Calculations on Sr2PbO4-type Cd2SnO4 with PBEsol yield a unit-cell volume (14 atoms) of 177.0 Å³. With r2SCAN, we obtain for Ag8In [I4/mmm] a unit cell volume of 319.8 Å³ and a number of atoms in the cell of 18. Calculations on HfRu2P2 (hafnium ruthenium phosphide) [I4/mmm] with r2SCAN yield a cell volume (10 atoms) of 144.6 Å³ and a volume per atom of 14.46 Å³. With HSE06, we obtain for Mg3Al3N5 (magnesium aluminum nitride) [P2/m] a unit-cell volume of 244.9 Å³ and a number of atoms in the cell of 22. With SevenNet-l3i5 (machine-learned potential), we obtain for intermetallic NiPt7Cu [Imm2] a volume of the unit cell (18 atoms) of 267.3 Å³. With PET-MAD-S 1.6 (machine-learned potential), we obtain for Al5P3Sb2 [Cm] a unit-cell volume of 475.3 Å³ and a number of formula units Z of 2. With r2SCAN, we obtain for A15 Ta3Au [Pm-3n] a cell volume (8 atoms) of 141.4 Å³. Calculations on CaPt4Si2 (calcium platinum silicide) [Pnma] with r2SCAN yield a volume of the unit cell (28 atoms) of 461.7 Å³.